Computed values

When tetragonal CaPd4Bi2 [P4_2/mnm] is calculated with r2SCAN, the mean Bader basin volume (Ca) is 14.8 Å³, the mean Bader basin volume (Pd) is 19.4 Å³ and the mean Bader basin volume (Bi) is 26.5 Å³.
We ran PET-OMat-S+D3(BJ) (machine-learned potential) on rhombohedral ordered Sn0.5GeSi1.5N4 [R-3m] and found that its lowest optical phonon at the zone centre (negative if imaginary) is 175.4 cm⁻¹, its mean lattice thermal conductivity at 300 K is 34.73 W/(m K), its lattice thermal conductivity across the c axis at 300 K is 31.18 W/(m K), its lattice thermal conductivity along the c axis at 300 K is 41.84 W/(m K) and its mean lattice thermal conductivity at 300 K with a single isotope of each element is 37.38 W/(m K).
We ran PBEsol on hexagonal LaCo2Al9 [P6/mmm] and found that its bulk modulus is 98 GPa.
We ran r2SCAN on monoclinic La2BeSiO6 [C2] and found that its volume is 12.9 Å³ per atom.